DFT results

Calculations on PdCrSbO$_6$ [P4$_2$nm] (for T = 600 K) with r2SCAN+U yield a third- to second-order force ratio F$_3$/F$_2$ in percent at classical thermal displacements of 18, a 100 × τ$_{4ph}$⁻¹/τ$_{total}$⁻¹ for heat-carrying modes of 19 and an off-diagonal contribution to lattice thermal conductivity in percent of 5.
With DFT-r2SCAN, we obtain for CaMg2ZnF8 [Cmmm] (at 300 K) a third- to second-order force ratio F$_3$/F$_2$ in percent at classical thermal displacements of 21, a 100 × τ$_{4ph}$⁻¹/τ$_{total}$⁻¹ for heat-carrying modes of 14 and an off-diagonal contribution to lattice thermal conductivity in percent of 10.
With DFT-r2SCAN, we obtain for Mn2CrVSe6 [R3] (at 600 K) a third- to second-order force ratio F$_3$/F$_2$ in percent at classical thermal displacements of 28, a 100 × τ$_{4ph}$⁻¹/τ$_{total}$⁻¹ for heat-carrying modes of 9 and an off-diagonal contribution to lattice thermal conductivity in percent of 10.
Calculations on Ba$_3$ThSe$_7$ [Imm2] (for T = 600 K) with r2SCAN+rVV10 yield a third- to second-order force ratio F$_3$/F$_2$ in percent at classical thermal displacements of 30, a 100 × τ$_{4ph}$⁻¹/τ$_{total}$⁻¹ for heat-carrying modes of 13 and an off-diagonal contribution to lattice thermal conductivity in percent of 21.
Calculations on GaTaO4 [C2/m] (at 300 K) with DFT-r2SCAN yield a third- to second-order force ratio F$_3$/F$_2$ in percent at classical thermal displacements of 14, a 100 × τ$_{4ph}$⁻¹/τ$_{total}$⁻¹ for heat-carrying modes of 10 and an off-diagonal contribution to lattice thermal conductivity in percent of 5.
Calculations on Sr$_3$P$_{14}$ [P2$_1$/c] (for T = 300 K) with DFT-r2SCAN yield a third- to second-order force ratio F$_3$/F$_2$ in percent at classical thermal displacements of 17, a 100 × τ$_{4ph}$⁻¹/τ$_{total}$⁻¹ for heat-carrying modes of 13 and an off-diagonal contribution to lattice thermal conductivity in percent of 30.
Calculations on SmSnF$_7$ [P2$_1$/c] (for T = 300 K) with DFT-r2SCAN yield a third- to second-order force ratio F$_3$/F$_2$ in percent at classical thermal displacements of 18, a 100 × τ$_{4ph}$⁻¹/τ$_{total}$⁻¹ for heat-carrying modes of 12 and an off-diagonal contribution to lattice thermal conductivity in percent of 22.
Calculations on CuAlCr$_4$Se$_8$ [F$\bar{4}$3m] (for T = 600 K) with DFT-r2SCAN yield a third- to second-order force ratio F$_3$/F$_2$ in percent at classical thermal displacements of 24, a 100 × τ$_{4ph}$⁻¹/τ$_{total}$⁻¹ for heat-carrying modes of 10 and an off-diagonal contribution to lattice thermal conductivity in percent of 5.